Calculated properties

K<sub>5</sub>O<sub>2</sub>Br<sub>3</sub> (P4/mbm), temperature: 300 by self-consistent phonons (a learned potential corrected by r2SCAN+rVV10, on DFT's structure as the potential relaxed it when warm) → dynamical stabilization temperature (SCPH, r2SCAN-corrected potential) 0.0 K, SCPH anharmonicity σ at T = 300 K excluding zero-point fluctuations (interatomic potential corrected to the r2SCAN level) 0.33